Simulation summary

| Crystal | Symmetry | Theory | Result |
|---|---|---|---|
| BaSi | Cmcm, #63 | DFT-PBE | volume of the conventional unit cell 254.8 Å³; number of formula units Z 4 |
| Ca3La | Pm-3m | r2SCAN+D4 | volume of the conventional unit cell 169.4 Å³; number of formula units Z 1 |
| Ni₃ISn₂N | R3m, #160 | DFT-PBEsol | unit-cell volume (hexagonal axes) 357.6 Å³; number of atoms in the cell 21 |
| V₃MoCr₄ | Pmmm, #47 | DFT-r2SCAN | conventional cell volume 103.9 Å³; number of atoms in the cell 8 |
| Sr₂LiAuO₄ | P4/mmm, #123 | DFT (LDA) | volume of the unit cell (Z = 1) 105.8 Å³ |
| Ba₂Sc₄Os₂SnGe | P4/nmm, #129 | DFT-r2SCAN | cell volume 500.8 Å³; number of atoms in the cell 20; volume per atom 25.04 Å³ |
| Ca₂AlNbO₆ | C2/m, #12 | DFT-r2SCAN | unit-cell volume (Z = 2) 222.0 Å³; volume per atom 11.10 Å³ |
| TiCo₃Al₂ | P4/mmm, #123 | DFT-r2SCAN | unit-cell volume 71.92 Å³; number of formula units Z 1; volume per atom 11.99 Å³ |
| SnPt₂S₄Se₂ | P3m1, #156 | r2SCAN+D3(BJ) | volume of the unit cell (Z = 1) 187.9 Å³; volume per atom 20.88 Å³ |
| Cr₆(P₃O₁₀)(P₂O₇)₂ | P2₁/m, #11 | r2SCAN+U | unit cell volume (74 atoms) 882.1 Å³; volume per atom 11.92 Å³ |
| Ti3Pb | P63/mmc | GAM | unit cell volume 150.4 Å³; number of atoms in the cell 8; volume per atom 18.80 Å³ |
| Zr₄C₂SSe | P6̄m2, #187 | HSE03+SOC | cell volume 126.1 Å³; number of formula units Z 1 |
| TaMo₆Cr | Cmmm, #65 | vdW-DF2 | conventional cell volume 265.5 Å³; number of atoms in the cell 16 |
| BN | Fmm2, #42 | rVV10 | unit-cell volume (Z = 4) 73.13 Å³ |
| CdTa₂O₆ | P4₂/mnm, #136 | DFT-PBEsol | unit-cell volume (Z = 2) 222.9 Å³ |
| LiHF₂ | R3̄m, #166 | vdW-DF-cx | unit cell volume (hexagonal axes, 12 atoms) 104.6 Å³ |
| RbPbI₂Br | Pmmm, #47 | revTPSS | cell volume V 226.5 Å³; number of atoms in the cell 5 |
| CoPd₂Ni | Pmm2, #25 | MACE-MPA-0 (machine-learned potential) | cell volume V 53.61 Å³; number of formula units Z 1 |
| monoclinic KClO3 | P21/m | DFT-r2SCAN | volume of the conventional unit cell (Z = 2) 170.4 Å³ |
| TmZn₅ | P6₃/mmc, #194 | DFT-r2SCAN | unit cell volume (36 atoms) 586.1 Å³ |
| Ni₂CoSe₆ | C2/m, #12 | r2SCAN+rVV10 | cell volume V 344.9 Å³; number of formula units Z 2 |
| Al₇P₂As₂Sb₃ | R3m, #160 | DFT-PBEsol | unit cell volume (hexagonal axes, Z = 3) 1037 Å³; volume per atom 24.69 Å³ |
| Cd₂GaAl₂ | P2/m, #10 | PET-OMat-S (machine-learned potential) | unit cell volume 102.3 Å³; number of formula units Z 1; volume per atom 20.46 Å³ |
| Mg2Hg3S5 | I-4m2 | DFT-PBEsol | volume of the conventional unit cell 484.5 Å³; number of formula units Z 2 |
| Pt | Fm-3m | vdW-DF2 | conventional cell volume 69.22 Å³; number of atoms in the cell 4; volume per atom 17.31 Å³ |
| Sr2Au2NiO2Se2 | I4/mmm | PET-OMat-S (machine-learned potential) | unit-cell volume 331.6 Å³; number of atoms in the cell 18; volume per atom 18.42 Å³ |
| NbFe₂Al₇ | Amm2, #38 | DFT-PBEsol | volume of the unit cell 280.4 Å³; number of atoms in the cell 20 |
| Sn₄Ir₃O₁₄ | Cmmm, #65 | DFT-r2SCAN | conventional cell volume 961.0 Å³; number of formula units Z 4; volume per atom 11.44 Å³ |
| Hf₂Hg | I4/mmm, #139 | SevenNet-l3i5 (machine-learned potential) | volume of the conventional unit cell (Z = 2) 131.7 Å³; volume per atom 21.94 Å³ |
| WMo | Cmmm | PET-MAD-S 1.6 (machine-learned potential) | unit cell volume 190.7 Å³; number of atoms in the cell 12; volume per atom 15.89 Å³ |
| AgBSeS | I2₁2₁2₁, #24 | r2SCANh | cell volume V 279.7 Å³; number of atoms in the cell 16 |
| Sr₂PH | Fm3̄m, #225 | r2SCAN+rVV10 | unit-cell volume 366.9 Å³; number of atoms in the cell 16 |